Simulation summary

Q: What does HSE give for L12 TiIr3 (Pm-3m) (+1% biaxial strain in the (001) plane)?
A: The lowest Γ-point phonon frequency excluding acoustic modes (imaginary reported as negative) is 128.1 cm-1.